Computed values

Calculations on platinum zinc arsenide (Pt₅ZnAs) [P4/mmm, tetragonal] with DFT (r2SCAN) yield a pressure shift rate of the highest-frequency vibrational mode of 3.1 cm-1/GPa, a Grüneisen constant of the highest-frequency vibration of 2.88 and a volumetric elastic modulus of 213 GPa.
Calculations on cubic TiPtSn (110) covered by MAX-phase Ti₂GaN (10-10) with r2SCAN+rVV10 (remark: this method failed a lab check: work of separation) yield a W_sep of 1.97 J/m^2.
Calculations on Na on the Cd site in sodium cadmium oxide (Na₁₄Cd₂O₉) [P-3, trigonal] with r2SCAN with HSE06 band edges (remark: further charges may be stable) yield a luminescence band width at room temperature for capture of an electron by the defect with charge 0 of 0.50 eV.
Calculations on the Mo-Zn compound MoZn₂ [P6₃/mmc, hexagonal] with linear response in r2SCAN yield an EPC constant λ of 0.54.
With DFT (r2SCAN), we obtain for AlSiO₃ [P-31m, trigonal] a heat of formation of -2.77 eV/atom.
Calculations on calcium magnesium chloride (Ca₅MgCl₁₂) [C2/m, monoclinic] with r2SCAN+rVV10 shifted to the HSE06 gap yield a static refractive index n(0) of 1.68, an ε_∞ of 2.82, an index of refraction at 589 nm of 1.70, a Δn(λ → ∞) of 0.037, a birefringence at 589 nm of 0.039 and a ν_d of 47.
With r2SCAN+SOC, we obtain for strontium magnesium antimonide (SrMg₂Sb₂) [P-3m1, trigonal] (remark: The undoped crystal's own electrons and holes change the coefficient by 10 μV/K or more up to 10¹⁸ per cm³ at 900 K, and the second set's often at heavier doping and lower temperature too. Those values hang on the gap, and on giving electrons and holes the same relaxation time. r2SCAN usually makes a gap too narrow. HSE06 gives these bands a gap of 1.27 eV) an intrinsic σ/τ along the a axis at 600 K of 0.00017 ×10¹⁸ per Ω m s, an intrinsic σ/τ along the a axis at 900 K of 0.012 ×10¹⁸ per Ω m s, an intrinsic electrical conductivity in the c direction divided by the relaxation time at 600 K of 8.1e-05 ×10¹⁸ per Ω m s and an intrinsic electrical conductivity in the c direction divided by the relaxation time at 900 K of 0.0058 ×10¹⁸ per Ω m s.
With HISS, we obtain for a neutral Ti-on-Sn antisite in Ti4AlSnC2 [P-6m2] (32-atom cell) a near-Fermi-level density of states (DOS, window half-width ≈ 0.4 eV) of 0.359 states/eV per atom.
Calculations on holes in ZnInON [Pmc2₁, orthorhombic] with r2SCAN+SOC (remark: The undoped crystal's own electrons and holes change the coefficient by 10 μV/K or more up to 10¹⁸ per cm³ at 300 K, up to 10¹⁹ at 600 K and up to 10²⁰ at 900 K, and the second set's often at heavier doping and lower temperature too. Those values, of which some even have their sign reversed, hang on the gap, and on giving electrons and holes the same relaxation time. r2SCAN usually makes a gap too narrow. HSE06 gives these bands a gap of 1.10 eV) yield a 900 K Seebeck coefficient when doped to 1e+18 carriers per cubic centimeter of -84 μV/K, a 900 K Seebeck coefficient when doped to 1e+19 carriers per cubic centimeter of -37 μV/K, a 900 K Seebeck coefficient when doped to 1e+20 carriers per cubic centimeter of 276 μV/K and a 900 K Seebeck coefficient when doped to 1e+21 carriers per cubic centimeter of 181 μV/K.
Calculations on the Ba-Al-Sn compound Ba₂AlSn₂ [Ibam, orthorhombic] with DFT (r2SCAN) yield a principal component of the electric field gradient at the barium site of 3.72 ×10²¹ V/m², an electric field gradient asymmetry η at the barium nucleus of 0.88, an absolute value of eQV_zz/h at the barium nucleus of 21.2 MHz, a Ba NQR frequency ν_NQR (highest line) of 11.9 MHz, a principal component of the electric field gradient at the aluminum site of 1.18 ×10²¹ V/m² and an electric field gradient asymmetry η at the aluminum nucleus of 0.20.
Calculations on the (110) facet of tin oxide (SnO₂) [Pbcn, orthorhombic] (O termination above Sn, O and O) with DFT (r2SCAN) yield a surface energy per unit area of 1.45 J/m^2.
With DFT (r2SCAN), we obtain for Ca₄O₃F₂ [C2/m, monoclinic] (T = 300 K) a frequency ω at which the normalized cumulative κ_L of 100 nm grains reaches 50% of 119 cm^-1 and a frequency ω at which the normalized cumulative κ_L of 100 nm grains reaches 90% of 242 cm^-1.
With DFT (r2SCAN), we obtain for Zn₂GaSbO₆ [R3, rhombohedral] an ε_s of 16.1.
With DFT (r2SCAN), we obtain for cesium rubidium chromium oxide (Cs₃RbCr₂O₈) [P-3m1, trigonal] an energy above the hull (EAH) of 16 meV per atom, an energy of cohesion of 4.47 eV/atom and a density of 4.03 g/cc.
With r2SCAN+rVV10, we obtain for the (100) surface of CaMnF6 [C2/m] (3.9 Å film) a surface electron affinity (EA) of 5.69 eV.
Calculations on Ge replacing B in high-temperature Y(BH₄)₃ with r2SCAN with HSE06 band edges yield a ZPL (h⁺ capture at q = 0) of 4.69 eV, a d_FC (hole capture, initial charge state 0) of 1.95 eV, a mean phonon energy ħω for hole capture at q = 0 of 104 meV, a classical hole capture barrier (q = 0) of 0.97 eV, a peak emission energy E_em for hole capture at charge 0 (if radiative) of 2.75 eV and an emission FWHM at room temperature for hole capture in charge state 0 of 1.08 eV.
With r2SCAN shifted to the HSE06 gap, we obtain for silver aluminum sulfide (AgAlS₂) [R3m, rhombohedral] an energy at which direct absorption first reaches 1 per micrometre of 2.86 eV, a calculated blueshift of the absorption onset from the bandgap of 0.15 eV, an energy at which direct absorption first reaches 10 per micrometre of 3.69 eV, an absorption coefficient at 589 nm from direct transitions of 0.00 per μm and an ideal solar conversion efficiency of a 0.5 micron thick PV cell without phonon-assisted absorption of 5.7 %.
With r2SCAN and r2SCAN+rVV10, we obtain for yttrium gold selenide (YAuSe₂) [Pmn2₁, orthorhombic] an index of refraction for a-polarized light of 2.782, a refractive index for light polarized along the b axis of 3.062 and a n_c of 2.911.
Calculations on sodium dysprosium niobium oxide (NaDy₂NbO₆) [P2₁/c, monoclinic] with r2SCAN+rVV10 yield a density of 7.18 g/cc and a decomposition energy (negative if stable) of 39 meV per atom.
Calculations on the (001) facet of Ga₂TeSe₂ [Pmmn, orthorhombic] with r2SCAN+rVV10 yield a surface energy per unit area of 0.14 J/m^2.
With r2SCAN+SOC, we obtain for CuInGeSe4 [I-4] (remark: The undoped crystal's own electrons and holes change the coefficient by 10 μV/K or more up to 10¹⁸ per cm³ at 900 K, and the second set's often at heavier doping and lower temperature too. Those values hang on the gap, and on giving electrons and holes the same relaxation time. r2SCAN usually makes a gap too narrow. HSE06 gives these bands a gap of 1.64 eV) a thermoelectric power of the undoped crystal at 600 K of -608 μV/K and a thermoelectric power of the undoped crystal at 900 K of -408 μV/K.
Calculations on the Ti-Ru compound TiRu₃ [Pm-3m, cubic] with r2SCAN+SOC yield a cell volume per atom of 14.0 Å³ per atom.
Calculations on zinc iron gallium oxide (ZnFeGaO₄) [Imma, orthorhombic] with r2SCAN+U yield a density of 5.73 g/cc and a decomposition energy (negative if stable) of 7 meV per atom.
Calculations on amorphous Sn41Zn34Ga25 oxide with r2SCAN+rVV10 (remark: a learned potential made the glass) yield a density of 6.08 g/cc.
With r2SCAN+rVV10 with HSE06 band edges, we obtain for the hexagonal Hf₃Al₃C₅ (0001)/monoclinic Ta₂O₅ (100) interface (remark: this method failed a lab check: a barrier's change between two metals on one substrate) a Φ_Bn of 0.35 eV and a Φ_Bp of 4.34 eV.
Calculations on thallium indium neptunium chloride (TlInNpCl₆) [P4₂nm, tetragonal] with r2SCAN+U yield a principal component of the electric field gradient at the thallium site of -1.90 ×10²¹ V/m², an electric field gradient asymmetry η at the thallium nucleus of 0.68, a principal component of the electric field gradient at the indium site of -1.12 ×10²¹ V/m², an electric field gradient asymmetry η at the indium nucleus of 0.19, an absolute value of eQV_zz/h at the indium nucleus of 20.9 MHz and an In NQR frequency ν_NQR (highest line) of 3.47 MHz.
With rev-vdW-DF2, we obtain for Pt7Sb [Fm-3m] a magnetic moment of 0.00 μ_B/atom.
With DFT (r2SCAN), we obtain for the Y-Pd-Zn compound Y₃Pd₂Zn₉ [Immm, orthorhombic] an average Bader charge of Y of 1.67 e, an average Bader charge of Pd of -0.91 e and an average Bader charge of Zn of -0.35 e.
Calculations on ottemannite Sn2S3 [Pnma] with r2SCAN+rVV10 yield an energy separation ΔE to the next valence band of 0.00 eV.
With DFT (r2SCAN), we obtain for strontium magnesium hydride (SrMgH₄) [Cmc2₁, orthorhombic] (T = 300 K) a median phonon group velocity (heat-carrying modes, minimum-κ direction) of 2.8 km s⁻¹ and a median τ of heat-carrying phonons along the direction of lowest κ of 17 ps.
Calculations on non-crystalline As₂₄Ga₁₂Ge₁₁.₅Se₅₂.₅ with hybrid DFT (HSE06) (remark: a learned potential made the glass) yield a calculated electronic gap not counting tail states of 2.10 eV.
Calculations on bismuth titanium selenide (BiTiSe₂) [C2/c, monoclinic] with DFT (r2SCAN) (remark: metallic, and in good metals electrons carry most of the heat) yield a ratio of bulk modulus to shear modulus of 3.22, a longitudinal wave speed c_L of 3.42 km s⁻¹, a transverse speed of sound of 1.60 km s⁻¹, an average acoustic velocity of 1.80 km s⁻¹, a θ_D of 184 K and a minimum phonon thermal conductivity of 0.43 W/mK.